Simulation summary

compound & symmetry & functional & remark & result \\
\hline
Np$_2$Pt$_2$In & P4/mbm, tetragonal & OFR2 & other calculations of this phase find no net moment & net magnetic moment per formula unit 7.03 μB \\
Co$_2$Au$_3$In$_2$Bi & Pmm2, orthorhombic & LDA & another spin order may be lower & magnetic moment 2.87 μB/formula unit \\
Rh$_2$As & Fm$\bar{3}$m, cubic & r2SCAN & - & magnetic moment 0.00 μB/formula unit \\
Cs2MoBr6 & I4/mmm & r2SCAN+rVV10 & - & net magnetic moment 0.00 μB/formula unit \\
MnPd2Li & Fm-3m & PBEsol & - & magnetic moment per formula unit 4.44 μB \\
WMoTe$_4$ & P$\bar{6}$m2, hexagonal & HSE06+D3 & - & magnetic moment 0.00 μB per formula unit \\
CrPtF$_6$ & P$\bar{3}$1c, trigonal & r2SCAN & another spin order may be lower & total magnetic moment 4.0 μB per formula unit \\
Y$_3$Co$_2$Pd & P4/mmm, tetragonal & optB86b-vdW & - & magnetic moment 1.10 μB/formula unit \\
LiEuAlF$_6$ & P$\bar{3}$1c, trigonal & r2SCAN & the magnetic order is undecided & net magnetic moment per formula unit 7.00 μB \\
MgGa$_2$SiP$_4$ & I$\bar{4}$2m, tetragonal & r2SCAN & - & total spin moment 0.00 μB/formula unit \\
CrMn3S6 & R-3 & HSE06 & - & total magnetic moment per formula unit 9.0 μB \\
Ca2Al3 & Fdd2 & r2SCAN & - & net magnetic moment per formula unit 0.00 μB \\
Cu$_2$HgSn$_2$O$_4$ & P2$_1$/c, monoclinic & r2SCAN+rVV10 & - & magnetic moment 0.00 μB per formula unit \\
MnFeSi & P-3m1 & r2SCAN & - & magnetic moment per formula unit 1.20 μB \\
Y$_2$GaAlO$_6$ & P2$_1$/c, monoclinic & r2SCAN & - & total magnetic moment 0.00 μB per formula unit \\
La$_3$Ag$_{11}$ & Immm, orthorhombic & r2SCAN+rVV10 & - & total magnetic moment 0.00 μB per formula unit \\
BaCr$_2$Sb$_2$O$_7$ & C2, monoclinic & r2SCAN & - & magnetic moment 0.00 μB per formula unit \\
Tl$_2$PdBrF$_3$ & Amm2, orthorhombic & r2SCAN & - & magnetic moment 0.00 μB per formula unit \\
MoWSb$_2$ & P$\bar{3}$m1, trigonal & PBE & - & magnetic moment 0.00 μB per formula unit \\
CuCrO2 & R-3m & r2SCAN & not the ground state & total magnetic moment per formula unit 3.0 μB \\
Zr$_4$SiC$_3$ & P6$_3$/mmc, hexagonal & r2SCAN & - & net moment 0.00 μB/formula unit \\
Li$_2$GdGaSe$_4$ & I$\bar{4}$2m, tetragonal & r2SCAN+rVV10 & - & total magnetic moment per formula unit 0.00 μB \\
SnIr$_2$O$_6$ & Pmma, orthorhombic & r2SCAN+rVV10 & the magnetic order is undecided & magnetic moment 0.04 μB/formula unit \\
Ba$_2$ScInO$_5$ & Ima2, orthorhombic & r2SCAN & - & total spin moment 0.00 μB/formula unit \\
PtW$_7$O$_{24}$ & P$\bar{1}$, triclinic & r2SCAN+U & - & total magnetic moment 0.00 μB per formula unit \\
Pd$_2$Al$_5$ & C2/c, monoclinic & r2SCAN & - & total magnetic moment 0.00 μB/formula unit \\
Gd3Te2Se & P-3m1 & HSE06 & not the ground state & magnetic moment 21.92 μB/formula unit \\
Co$_4$Pt$_3$Pd & Pmmm, orthorhombic & PBEsol & another spin order may be lower & net moment per formula unit 8.79 μB \\
Pr4AsSe3 & I4/mmm & r2SCAN+rVV10 & 4f moments left out & magnetic moment per formula unit 0.00 μB \\
H20Si17O7F14 & P1 & r2SCAN+rVV10 & - & total magnetic moment 0.00 μB per formula unit \\
Co3Pt3C & Fd-3m & PBE & another spin order may be lower & total spin moment 5.6 μB per formula unit \\
EuSrTi2O6 & I-42m & OFR2 & another spin order may be lower & net moment per formula unit 6.88 μB \\